Formula, Space group, Case, Method, Calculated band gap [eV], measured
AuAg2In, P-3m1, -, AM05, 0.00, -
LiBe4AlN4, P2/m, -, HSE06, 5.58, -
alpha-NaAlO2, R-3m, -, PBE0@PBE, 7.45, -
GeS2, I-42d, on the lattice of GeSe2, PBEsol, 2.39, unstrained GeS2 (amorphous): optical gap 3.07 eV
FeBr3, R-3, -, r²SCAN+rVV10, 1.00, -
VCo, P4/mmm, -, PBE, 0.00, -
Al(NH3)2Br3, C2/m, -, HSE06+D3, 4.79, -
InAl2PAs2, I-4m2, "(100) surface, 4.1 Å film", PBEsol, 1.54, -